Computed values

Compound & Space group & Functional & Result \\
\hline
BiGdO$_{4}$ & C2/c, no. 15 & r²SCAN & Gd RMS displacement per axis at 298 K 0.067 angstrom; Bi RMS displacement per axis at 298 K 0.064 angstrom; O RMS displacement per axis at 298 K 0.085 angstrom \\
BABF & P-62c, no. 190 & diffusion Monte Carlo on cohesion (with LDA's fixed nodes, against r2SCAN) & DMC correction to the cohesive energy -0.06 eV atom⁻¹ \\
Zr$_{6}$NiN$_{4}$ & Cmcm, no. 63 & r²SCAN & intensity reflection coefficient at 450 nm 46 %; intensity reflection coefficient at 550 nm 56 %; intensity reflection coefficient at 633 nm 60 %; intensity reflection coefficient at 650 nm 60 % \\
TiPtYTe$_{5}$ & P2$_{1}$/m, no. 11 & r2SCAN+rVV10 & mean atomic volume 28 Å^3/atom \\
Au$_{2}$Y & I4/mmm, no. 139 & r²SCAN & temperature coefficient of resistance (TCR) at room temperature 0.35 % per K; 77 K resistivity 2.3 μΩ cm; 8 nm wire resistivity at room temperature along the best of three axes 23 μΩ cm; current-weighted average electron MFP ⟨ℓ⟩ at room temperature 15 nm; Drude scattering time τ at room temperature 18 fs; Wiedemann–Franz electronic thermal conductivity at room temperature 67 W m⁻¹ K⁻¹ \\
Ru3CuAl4 & P4/mmm & PBEsol & density of states N(E) averaged over approximately E$_{F}$ ± 0.2 eV 0.356 states/eV per atom; Voigt–Reuss–Hill shear modulus 105.3 GPa; Young's modulus (Voigt–Reuss–Hill average) 267.7 GPa; stiffness matrix element C11 353.1 GPa; stiffness matrix element C12 91.57 GPa; stiffness matrix element C13 141.7 GPa \\
Al$_{5}$CoTaTi$_{3}$ & P4mm, no. 99 & r²SCAN & unit-cell parameter a 2.810 angstrom; unit cell dimension c 19.21 angstrom; density ρ 5.674 g/cm^3; mean nearest-neighbour distance 2.700 angstrom; minimum interatomic distance 2.442 angstrom \\
Sn$_{2}$PdRh$_{3}$La$_{2}$ & P3m1, no. 156 & r²SCAN & Fermi-level DOS including spin-orbit effects 0.51 per eV per atom \\